Computed values

Crystal & Symmetry & Case & Functional & Remark & Result \\
\hline
a-H₃₈Si₆₂ (1.868 g/cc) & - & - & r2SCAN with HSE06's shift & a learned potential made the glass; this method failed a lab check: refractive index & n at 633 nm 3.172 \\
skippenite (Bi2Se2Te) & R-3m & As substituting for Bi, 1 in 14 & MACE-MPA-0 (machine-learned potential) & doubtful: it includes the strain energy of another functional's geometry & substitution energy E_sub 0.85 eV \\